Computed values

intermetallic CaSc2Au2 in P4/mbm, tetragonal | r2SCAN | density of states at the Fermi level with spin-orbit coupling 0.80 per eV per atom
CsCl-type CoFe | r2SCAN | reflectance trough wavelength 440 nm | reflectance at the local minimum of the reflection spectrum 49 %
PrS6Sb3 in P2_1/m, monoclinic | r2SCAN+rVV10 | bulk modulus B 34 GPa
ordered Mg0.5Hg0.5S in P3m1, trigonal, lithium-for-magnesium substitution (Li_Mg), optimal growth conditions for forming the defect | r2SCAN with HSE06 band edges | defect formation energy of the +3 charge state for EF at the valence band edge -0.13 eV | defect formation energy of the +1 charge state for EF at the valence band edge 0.62 eV | defect formation energy of the -1 charge state for EF at the valence band edge 1.11 eV
CuOSY in R-3m, rhombohedral | SevenNet-l3i5 (machine-learned potential) | lowest optical phonon frequency at Γ (imaginary shown as negative) 79.12 1/cm
Li4HgP2 (lithium mercury phosphide) in R-3m, rhombohedral | GAM | average electron effective mass 0.52 m_0
rhombohedral AlF3(10-14) on top of cation-ordered rock-salt Li3NbO4(110) | r2SCAN+rVV10 with HSE06 band edges | valence band offset Ev(AlF3) − Ev(Li3NbO4) -3.58 eV | conduction band offset Ec(AlF3) − Ec(Li3NbO4) 1.68 eV
intermetallic HfZrTi in P6_3/mmc, hexagonal | r2SCAN | shear modulus 60.1 GPa | elastic modulus (E) 149 GPa | Poisson ratio (ν) 0.24 | ρ 8.43 g cm⁻³ | B 94.1 GPa | elastic anisotropy index Aᵁ 0.15
Nb3Al2C (niobium aluminum carbide) in P4_132, cubic, isolated Sr impurity | r2SCAN (remark: it replaces Nb; with a chemical potential of -0.46 eV for the replaced atom) | heat of solution with respect to the pure elemental solute 4.26 eV
Hf4C2N in C2/m | r2SCAN | enthalpy of formation -1.2 eV per atom
Fm-3m SrS(100) on Fd-3m Si(100) | r2SCAN+rVV10 with HSE06 band edges | valence band offset Ev(SrS) − Ev(Si) -2.07 eV | conduction band offset Ec(SrS) − Ec(Si) 0.229 eV
YPt5Al2 in Fmmm | PET-OMAD-S (machine-learned potential) | volume 15 A^3/atom
CGaMo2 MAX phase(10-10) in P6_3/mmc, hexagonal, 7.9 Å thick film | HISS | calculated energy gap 0.0 eV; vs measured: bulk CGaMo2 (MAX phase, P63/mmc): band gap 0 eV (a metal, no gap)
GdVO4 (gadolinium vanadium oxide) in P4/nbm, tetragonal | r2SCAN | largest magnetic moment from the spin density integrated over an atomic sphere 6.90 μB
Na2PbSnCl6 (sodium lead tin chloride) in R3, rhombohedral, -1% axial strain in the [0001] direction | r2SCAN | a 7.315 Å | cell parameter along the c axis 18.48 Å | ρ 3.400 g cm⁻³ | average nearest-neighbor distance 2.728 Å | minimum first-shell coordination distance d_min of Cl 2.702 Å | maximum first-shell bond length around chlorine 3.061 Å
ordered Zr0.25Ti0.75N(100) in I4/mmm, tetragonal, 10.8 Å thick film | r2SCAN+rVV10 | density of states within about 0.2 eV of the Fermi energy 0.408 states/eV per atom
intermetallic RhPtAl in I4mm, tetragonal | r2SCAN | interband imaginary permittivity ε″ at 3 eV 11 | interband imaginary permittivity ε″ at 5 eV 6.6
LaPt3S4 (lanthanum platinum sulfide) in Pm-3n, cubic | r2SCAN | density of states at the Fermi level with spin-orbit coupling 0.47 per eV per atom | cohesive energy per atom with spin-orbit coupling (SOC) 4.93 eV per atom
C13H10CdCl2N6 in P-1, triclinic | r2SCAN+rVV10 | density-of-states mass of conduction electrons 2.5 m_0 | effective density of states in the conduction band at room temperature 9.9e+19 cm⁻³ | E_CB2 − E_CB1 0.16 eV | effective hole mass 12 m_0 | hole density-of-states effective mass 12 m_0 | effective valence band density of states (300 K) 1e+21 cm⁻³
B2FeO6Sn in P-1, triclinic | r2SCAN+U | mean on-site interatomic force constant (IFC) for Fe 148 N/m | mean on-site interatomic force constant (IFC) for Sn 420 N/m | mean on-site interatomic force constant (IFC) for B 618 N/m | mean on-site interatomic force constant (IFC) for O 343 N/m
NiRh5Se8 (nickel rhodium selenide) in F-43m, cubic | r2SCAN | real part ε1 of the complex permittivity for 633 nm light 5.7 | imaginary part of the dielectric function at 633 nm 18
intermetallic MgNi6In5 in Immm, orthorhombic | r2SCAN | enthalpy of formation -0.1 eV per atom
intermetallic Ba12RhPd5 in C2/m, monoclinic | r2SCAN+rVV10 | Ba 5p electron count per atom (filled states) 6.0 | occupied Ba 5p band center relative to the Fermi level -14.12 eV | Rh 4d electron count per atom (filled states) 9.1 | occupied Rh 4d band center relative to the Fermi level -1.73 eV | Pd 4d electron count per atom (filled states) 9.7 | occupied Pd 4d band center relative to the Fermi level -2.88 eV
C8H8Br2N4O2Re in C2/c | r2SCAN+rVV10 shifted to the HSE06 gap | calculated optical absorption onset relative to Eg 0.05 eV | absorption threshold for vertical transitions at α = 10 μm⁻¹ 3.44 eV | α_dir(589 nm) 0.00 per μm | theoretical maximum power conversion efficiency of a 0.5 μm thick solar cell from direct absorption 16.3 %
Ag2CdZnF8 (silver cadmium zinc fluoride) in P-1, triclinic | r2SCAN | energy above the ground-state hull 45 meV per atom | atomisation energy per atom 3.17 eV per atom | ρ 5.36 g cm⁻³
HfTaB3 (hafnium tantalum boride) in Cmcm, orthorhombic | r2SCAN | real part ε1 of the complex permittivity for 633 nm light 2.6 | imaginary part of the dielectric function at 633 nm 22
Sn3Sb4 (tin antimonide) in R-3m, rhombohedral, (10-11) surface plane | r2SCAN+rVV10 | electron work function 4.4 eV
NbMoAlC (niobium molybdenum aluminum carbide) in P-3m1, trigonal | PBEsol | enthalpy of formation -0.4 eV per atom
hexagonal ZnS(10-10) [4H polytype] on top of hexagonal LaSeF(0001) | r2SCAN+rVV10 | interfacial work of separation 0.47 J/m² | smallest cross-interface atomic separation 1.99 Å | interface dipole 0.64 eV
N2OSi2 in Cmc2_1, orthorhombic, scandium-for-silicon substitution (Sc_Si), optimal growth conditions for forming the defect | r2SCAN with HSE06 band edges (remark: further charges may be stable) | E_form (EF at midgap) 2.49 eV
In6WO12 (indium tungsten oxide) in R-3, rhombohedral, europium-for-indium substitution (Eu_In) | r2SCAN with HSE06 band edges | E_ZPL (electron capture, initial charge +1) 2.59 eV | relaxation energy for electron capture in charge state +1 0.56 eV | ⟨ħω⟩ (e⁻ capture, initial q = +1) 62 meV | lower-bound estimate of the Huang–Rhys parameter S for electron trapping in charge state +1 9.0 | photoluminescence peak energy for radiative recombination of a conduction-band electron with the defect in charge state +1 2.03 eV
MgRuO4 (magnesium ruthenium oxide) in Pnc2, orthorhombic, (001) plane strained biaxially by +1.6% | LDA | density of states within about 0.4 eV of the Fermi energy 0.605 states/eV per atom | E(ε) − E(0) 3.582 meV per atom | direction-averaged in-plane stress σip (positive for tension) 3.925 GPa